With r²SCAN, we obtain for orthorhombic TiNb12In3 in Pmmm, No. 47 an E_form of -0.06 eV per atom. Calculations on tetragonal Cu4MoO5 in P4_2nm, No. 102 with r²SCAN yield a mean atomic volume of 13.0 Å³/atom. Calculations on orthorhombic calcium hafnate in Cmcm, No. 63 with r²SCAN (remark: has imaginary modes; without LO-TO splitting) yield an ω_max(Γ) of 817 cm⁻¹. Calculations on Sr5CaMg6 in Immm with r²SCAN yield a ρλ along the worst axis of 18.7 ×10⁻¹⁶ Ω m². With r²SCAN, we obtain for TaCrP in Pnma a stiffness coefficient c11 of 410 GPa, a stiffness coefficient c12 of 188 GPa, a stiffness coefficient c13 of 110 GPa, a stiffness coefficient c22 of 378 GPa, a stiffness coefficient c23 of 159 GPa and a stiffness coefficient c33 of 404 GPa. With r²SCAN, we obtain for tetragonal CsKAl2Pb2 in P4mm, No. 99 a mean atomic volume of 34.9 Å³/atom. With r²SCAN, we obtain for monoclinic Ga2TiO5 in P2_1, No. 4 (remark: signs depend on the cell's orientation) a second-order non-linear optical coefficient d23 of 1.25 pm/V, a second-order non-linear optical coefficient d16 of 1.18 pm/V, a second-order non-linear optical coefficient d22 of 0.66 pm/V and a second-order non-linear optical coefficient d14 of -0.16 pm/V. Calculations on K4Y3NpSe8 in R-3m with r2SCAN+rVV10 yield an E_form of -1.99 eV per atom. Calculations on Nb_Zr in rhombohedral Bi2ZnZrO6 in R3, No. 146 with r2SCAN with HSE06 band edges yield a no. of unpaired e⁻ (charge +1) of 0.00 and a no. of unpaired e⁻ (charge 0) of 1. With optB88-vdW, we obtain for Rh_Ti in inverse perovskite Ti3InN (substitution level 1/24) a theoretical occupied-unoccupied gap of 0.000 eV. Calculations on tetragonal lithium hexafluorotitanate in P4_2/mnm, No. 136 (for T = 300 K) with r²SCAN yield a median MFP of heat-carrying phonons of 5.1 nm, a median vg of heat-carrying phonons of 2.7 km s⁻¹ and a median relaxation time τ of the heat carriers of 1.9 ps. Calculations on triclinic YCuTe2O8 in P-1, No. 2 with MACE-MPA-0 (machine-learned potential) (remark: doubtful: it relaxed to a cell whose proportions differ from the given one's by over 8%) yield a bulk modulus of 88 GPa. With MACE-MPA-0 (machine-learned potential), we obtain for tetragonal V2Ir3In in P4/mmm, No. 123 a bulk modulus of 217 GPa. With r²SCAN, we obtain for tetragonal MgCo2Ga2 in P4/mbm, No. 127 a modulus of the cobalt nuclear quadrupole coupling e²Qq/h of 46.7 MHz, a highest Co NQR frequency of 9.86 MHz, a Ga-site Vzz of -3.77 ×10²¹ V/m², a quadrupole asymmetry parameter for gallium of 0.60, a modulus of the gallium nuclear quadrupole coupling e²Qq/h of 15.6 MHz and a highest Ga NQR frequency of 8.26 MHz. With r2SCAN+U, we obtain for the random-alloy phase of GdV0.625Ti0.375O3 in Pnma, No. 62 a mean atomic volume of 11.7 Å³/atom. Calculations on orthorhombic ferric oxide in Pna2_1, No. 33 with r2SCAN+U yield an E_hull of 34 meV atom⁻¹ and a volumetric mass density of 4.97 g cm⁻³. In the lab, Fe2O3 (R-3c) shows a density of 5.12 g/cm³ (given as specific gravity). With r2SCAN+DMFT at 600 K with a fixed double counting, we obtain for trigonal Fe6CoRhPt in P-3m1, No. 164 (double counting: fixed, bands: r2scan, kelvin: 600) a share of the density of states projected onto magnetic ions at the poorer gap edge in dynamical mean-field theory (0 if there is no gap or a wide band sets it) of 0.00 % and an average long-lived magnetic moment of the Fe atoms from DMFT of 2.38 μB. With r2SCAN+U, we obtain for LiMnScCl6 in P-31c a paramagnetic Curie temperature θp of -4.5 K. With HSE06+SOC, we obtain for hole carriers in cubic hafnium oxysulfide in P2_13, No. 198 a thermopower at 300 K for a doping level of 1e+18 cm⁻³ of 541 μV K⁻¹, a thermopower at 300 K for a doping level of 1e+19 cm⁻³ of 344 μV K⁻¹, a thermopower at 300 K for a doping level of 1e+20 cm⁻³ of 161 μV K⁻¹ and a thermopower at 300 K for a doping level of 1e+21 cm⁻³ of 52 μV K⁻¹. With HSE06, we obtain for rhombohedral Cu4Mg3TeO8 in R-3m, No. 166 a theoretical Eg (with SOC) of 1.27 eV. Calculations on tetragonal Na2KPS4 in I-42m, No. 121 (in the Na2TlPS4 lattice) with PBEsol yield a static εr of 8.3. Calculations on cubic La3Pd3Bi4 in I-43d, No. 220 with r2SCAN+rVV10 yield an unscreened Drude plasma energy of 1.63 eV, a lowest bulk plasmon energy of 12.30 eV, a solar absorptance of an opaque sample of 52 %, a T_vis of a 10 nm film of 29 % and an average interband contribution to Im(ε) in the 800–2500 nm range of 25. Calculations on the (001) surface plane of orthorhombic LaNiB3O7 in Cmme, No. 67 (a half-occupied layer of B termination above 2 B and 5 O) with r2SCAN+U yield a local magnetic moment of the topmost Ni atoms of 1.67 μB. Calculations on orthorhombic BaCaCdSb2 in Cmc2_1, No. 36 with r2SCAN+rVV10 yield an avg. on-site spring constant k of Ba of 53 N/m, an avg. on-site spring constant k of Ca of 64 N/m, an avg. on-site spring constant k of Cd of 68 N/m and an avg. on-site spring constant k of Sb of 86 N/m. With r²SCAN, we obtain for orthorhombic Hf3Mo2Zn in Cmmm, No. 65 a real part ε1 of the complex permittivity for 633 nm light of 0.00 and an imaginary relative permittivity (2nk) at 633 nm of 17. Calculations on triclinic Co(SO4)2 in P1, No. 1 with r2SCAN+U shifted to the HSE06 gap yield a n(589 nm) at 18° from the b axis of 1.83, a refractive index at 589 nm in a direction 64° from the a axis of 2.02 and a refractive index at 589 nm in a direction 36° from the a axis of 2.82. Calculations on tetragonal V4FeNi15 in P4/mmm, No. 123 with r²SCAN yield a Fe-site Vzz of 0.14 ×10²¹ V/m² and a quadrupole asymmetry parameter for iron of 0.00. With HSE06, we obtain for triclinic SrMo2(PO4)3 in P-1, No. 2 a magnitude of the largest Mo magnetic moment within atomic spheres of 1.75 μB. Calculations on tetragonal TiNiPd2 in P4/mmm, No. 123 with r²SCAN yield a Ti-site Vzz of -0.14 ×10²¹ V/m², a quadrupole asymmetry parameter for titanium of 0.00, a modulus of the titanium nuclear quadrupole coupling e²Qq/h of 0.816 MHz, a highest Ti NQR frequency of 0.175 MHz, a Ni-site Vzz of -4.21 ×10²¹ V/m² and a quadrupole asymmetry parameter for nickel of 0.00. Calculations on PrPS4 in I41/acd with r²SCAN yield a P-site Vzz of -0.30 ×10²¹ V/m² and a quadrupole asymmetry parameter for phosphorus of 0.61. Calculations on CaMn2PuO6 in R3 with r2SCAN+U yield an E_form of -2.73 eV per atom. With r²SCAN, we obtain for Hg2Sb2O7 in Fd-3m an electron effective mass of 0.18 m_e.